[r2SCAN] CaZrPbO5 (calcium zirconium lead oxide) [No. 2]: lattice parameter a = 5.524 Å, b-axis lattice constant = 6.346 Å, c = 7.617 Å, ρ = 6.134 g/cc, average nearest-neighbour interatomic distance = 2.113 Å, shortest bond length from Pb to its first coordination sphere = 2.078 Å